First-principles data

| Formula | Space group | Case | experiment | Method | Remark | Result |
|---|---|---|---|---|---|---|
| AlBP2 | P-4m2 | under biaxial strain of -2.25% in the (110) plane, other dimensions fixed | - | DFT-PBEsol | - | lowest zone-centre optic mode frequency (negative when imaginary) 163.9 cm⁻¹ |
| rock-salt cadmium(II) oxide | - | under biaxial strain of -0.75% in the (111) plane | unstrained CdO (Fm-3m): optical gap = 2.3 eV | DFT-PBE | - | computed band-gap energy 0.00 eV |
| Th2Al2C3 | C2/m | wavelength: 633, thickness: 10 | - | r2SCAN, from the optical spectrum | - | plasma frequency of the conduction electrons 1.63 eV |
| zinc silicon diarsenide | Pna21 | - | - | DFT (r2SCAN) | - | net spin moment 0.00 μB/atom |
| KPbF3 | Cmcm | - | - | r2SCAN+rVV10 | - | E_f -2.69 eV atom⁻¹ |
| sulvanite-type Cu3TaSe4 | P-43m | - | - | r2SCAN+rVV10 | - | static dielectric constant κ 7.1 |
| NiCrO4 | Cmcm | - | - | hybrid DFT (HSE06) | - | computed minimum vertical gap between the valence and conduction bands 3.08 eV |
| RbPbCl3 | Pnma | - | - | hybrid DFT (HSE06) | - | computed band-gap energy 4.99 eV |
| BiSbSe2Te | R3m | freestanding sheet, 1L nanosheet | - | MACE-MPA-0 (machine-learned potential) | doubtful: it includes the strain energy of another functional's geometry | E_f -0.26 eV atom⁻¹ |
| Ru3Al2Si2 | I4/mmm | - | - | DFT (r2SCAN) | - | net spin moment 0.00 μB/atom |
| Mo2P3 | P-6m2 | - | - | DFT (r2SCAN) | - | r2SCAN full-QHA average linear CTE at 300 K 4.8 ppm/K; fraction of the positive thermal expansion cancelled by negative-Grüneisen phonons at 300 K (r2SCAN) 0.0 % |
| dipotassium magnesium dicarbonate | R-3m | - | - | hybrid DFT (HSE06) | without LO-TO splitting | highest phonon wavenumber at q = 0 (without LO–TO splitting) 1481 cm⁻¹ |